DFT results

PBEsol+D3(BJ) gives a corundum-type indium(III) sulfide(10-10) slab (d_slab = 3.8 Å) a surface IP of 6.07 eV. HSE06 predicts that an orthorhombic Ba(OH)2·H2O(120) slab [Pmc2_1, No. 26] (H termination above a half layer of O2H2, a half layer of O2H2, O, Ba, H and H, from the bulk band edges) has a surface IP of 6.47 eV. In experiments on SnO2 (P42/mnm), the surface ionisation energy is 7.9 eV. HSE06@PBE predicts that the (001) surface of SnO2 [Fd-3m] (8.9 Å film) has a surface IP of 7.54 eV. PBEsol gives a rhombohedral InAl3P3Sb(11-20) slab [R3m, No. 160] (d_slab = 4.1 Å) a surface IP of 5.65 eV.